Simulation summary

Formula & Symmetry & Method & Remark & Result \\
\hline
La$_3$LuS$_6$ & P3m1 & PET-OMAD-S+D3(BJ) (machine-learned potential) & doubtful: it relaxed to a cell whose proportions differ from the given one's by over 8% & cell volume (10 atoms) 234.8 Å³ \\
Ba$_2$PdS & R-3m & r²SCAN & - & volume of the conventional unit cell (hexagonal axes) 405.5 Å³; number of formula units Z 3 \\
BeF$_2$ (beryllium difluoride) & I-4m2 & r²SCAN & - & volume of the conventional unit cell 323.5 Å³; number of formula units Z 8 \\
BiAlO$_3$ & R3m & GGA-PBE & - & unit cell volume (hexagonal axes, Z = 3) 173.1 Å³; volume per atom 11.54 Å³ \\
tetragonal TcBa₂S₄ & I4/mmm & SevenNet-l3i5 (machine-learned potential) & - & unit cell volume (Z = 2) 354.3 Å³ \\
CuHg$_2$GaTe$_3$S & Cm & vdW-DF3-opt1 & - & volume of the conventional unit cell (16 atoms) 456.2 Å³ \\
SrAg$_2$Se$_2$ & I4/mmm & BLYP & - & volume of the conventional unit cell 259.1 Å³; number of atoms in the cell 10 \\
TiVO$_4$ & Cmmm & GGA-PBEsol & - & volume of the conventional unit cell (12 atoms) 120.4 Å³ \\